DFT results

Calculations on BiSnS$_{2}$Cl (space group C2/m, No. 12) with r2SCAN+rVV10 yield a valence-band separation E$_{v1}$ − E$_{v2}$ of 1.16 eV. With r2SCAN, we obtain for Y(CO$_{3}$)(OH) (space group P2$_{1}$2$_{1}$2$_{1}$, No. 19) a valence-band separation E$_{v1}$ − E$_{v2}$ of 0.00 eV.